Computed values

Crystal; Space group; Functional; Result
HfZrO4; Pmma; PBE+U; "cell volume (12 atoms) 255.4 Å³; volume per atom 21.28 Å³"
orthorhombic ordered Hf₀.₅Ti₀.₅O₂; Cmmm; r2SCAN meta-GGA; "unit cell volume (12 atoms) 137.0 Å³; volume per atom 11.42 Å³"
AlB2-type YB2; P6/mmm; PET-OMATPES (a learned potential that was trained on r²SCAN), at its own relaxed structure and not DFT's; unit cell volume (3 atoms) 36.45 Å³
TlSe-type KInS₂; -; r²SCAN+rVV10; volume of the unit cell (16 atoms) 397.4 Å³
triclinic yttrium gold oxide Y₃AuO₆; P1̄; r2SCAN meta-GGA; "cell volume V 135.4 Å³; number of atoms in the cell 10; volume per atom 13.54 Å³"
Ti6C5S; C2/m; DFT (PBEsol); "unit cell volume 256.7 Å³; number of atoms in the cell 24"
monoclinic barium cobalt fluoride Ba₂CoF₆; C2/m; r²SCAN+U; "cell volume V (18 atoms) 280.3 Å³; volume per atom 15.57 Å³"
orthorhombic lithium copper iodide Li₂CuI₃; Imm2; r²SCAN+rVV10; "cell volume V 360.1 Å³; number of atoms in the cell 12"
Cu2CoO4; C2/m; r2SCAN meta-GGA; "cell volume V 134.0 Å³; number of atoms in the cell 14; volume per atom 9.570 Å³"
triclinic C₁₃H₁₅Cl₂NO₃Ru; P1̄; r²SCAN+rVV10; "volume of the conventional unit cell 718.2 Å³; number of atoms in the cell 70"
monoclinic platinum silver palladium germanide Pt₈Ag₃PdGe₄; Cm; r²SCAN+D3(BJ); "volume of the unit cell 497.0 Å³; number of formula units Z 2"
Li2PdSb2; P21/c; r2SCAN meta-GGA; "unit cell volume 216.6 Å³; number of atoms in the cell 10"